r2SCAN meta-GGA gives LaMgGa in P-62m an imaginary part of the interband dielectric function at 0.5 eV of 28, an imaginary part of the interband dielectric function at 0.75 eV of 40, an imaginary part of the interband dielectric function at 1 eV of 38, an imaginary part of the interband dielectric function at 1.25 eV of 41, an imaginary part of the interband dielectric function at 1.5 eV of 34 and an imaginary part of the interband dielectric function at 2 eV of 28. r²SCAN+rVV10 predicts that triclinic AgHgAt2 in #2 has a number of electrons in occupied 4d states per Ag atom of 9.9, a centroid of the occupied Ag 4d PDOS (E_VBM = 0) of -3.46 eV, a number of electrons in occupied 5d states per Hg atom of 10, a centroid of the occupied Hg 5d PDOS (E_VBM = 0) of -6.47 eV, a number of electrons in occupied 6p states per At atom of 5.4 and a centroid of the occupied At 6p PDOS (E_VBM = 0) of -2.01 eV. r2SCAN meta-GGA predicts that Pd3CuTe in P21/m has a cell volume per atom of 15.9 Å3/atom. r2SCAN meta-GGA predicts that tetragonal TiIr4Zn2Sn in #123 has a modulus of elasticity in shear of 70.2 GPa, an elastic modulus of 191 GPa, a negative ratio of transverse to axial strain of 0.36, a volumetric mass density of 15.1 g cm⁻³, a bulk modulus B of 232 GPa and an A_U of 4.7.